* W2OsB2 [Pnnm]: DFT-r2SCAN unit-cell volume 223.2 Å³, number of formula units Z 4
* MoHfB2 [Amm2, no. 38]: DFT-r2SCAN unit cell volume (Z = 2) 91.20 Å³